First-principles data

| crystal | space group | system | functional | remark | result |
|---|---|---|---|---|---|
| ZrMnGa | Imma | - | DFT (r2SCAN) | - | unscreened plasma energy of free electrons 3.62 eV; least unscreened plasma energy over polarisations 3.26 eV; lowest plasmon 16.28 eV; sunlight absorbed by an opaque piece 45 %; daylight through a 10 nm film 28 %; width of hyperbolic range 0.00 eV |
| Ca₄GeS₅ | I4 | - | DFT (r2SCAN) | signs depend on the cell's orientation | electrons' part of the Pockels coefficient (r33) -2.56 pm/V; electrons' part of the Pockels coefficient (r51) -0.64 pm/V; electrons' part of the Pockels coefficient (r41) 0.00 pm/V; electrons' part of the Pockels coefficient (r13) -0.63 pm/V |
| La₂Pt₆BSb | Cm | - | DFT (r2SCAN) | - | mean Bader charge (La) 1.75 e; mean Bader charge (Pt) -0.74 e; mean Bader charge (B) 0.32 e; mean Bader charge (Sb) 0.61 e |
| MoMnAs₂ | Pmn2₁ | - | DFT (r2SCAN) | - | quadrupole coupling size (Mn) 15.0 MHz; highest NQR line (Mn) 4.39 MHz |
| HfZr3O8 | I-42m | Nd on Zr's site, site 2b at 0 0 0.5 | r2SCAN with HSE06 band edges | 4f levels left out | transition level above valence band (+1/-1) 0.98 eV; transition level below conduction band (+1/-1) 4.85 eV |
| Pd₄Ge | Cmmm | (100) facet, 8.0 Å thin film | hybrid DFT (HSE06) | - | density of states within about 0.2 eV of the Fermi level 0.289 states/eV per atom |
| KPuVBr₆ | P3̄1c | - | r2SCAN+U | - | band centre from the valence band top (filled shells, V 3d) -0.75 eV; electrons per atom (filled shells, Br 4p) 5.4; band centre from the valence band top (filled shells, Br 4p) -2.69 eV |
| Ba₄N₂HCl | R3̄m | - | hybrid DFT (HSE06) | - | lowest optical phonon at the zone centre (negative if imaginary) 25.33 cm⁻¹ |